CaHfSiO5 (C2/c) by r²SCAN shifted to the HSE06 gap → index of refraction at 589 nm approximately perpendicular to the bc-plane 1.78, index of refraction for b-polarized light (589 nm) 1.81, refractive index n for 589 nm light polarised at 8° to the c axis 1.83
Ac$_{2}$CoSnO$_{6}$ (C2/m) by r²SCAN+U shifted to the HSE06 gap → refractive index along a* (λ = 589 nm) 2.08, index of refraction for b-polarized light (589 nm) 2.08, n (E ∥ c, λ = 589 nm) 2.12
Cs$_{2}$Rb$_{2}$ZnBi$_{2}$ (R$\bar{3}$m) by r²SCAN shifted to the HSE06 gap + spin-orbit coupling → ordinary refractive index at 589 nm 2.57, n (E ∥ c, λ = 589 nm) 3.44
PbRhTeO$_{6}$ (P$\bar{3}$1c) by r²SCAN shifted to the HSE06 gap → ordinary refractive index at 589 nm 2.36, n (E ∥ c, λ = 589 nm) 2.41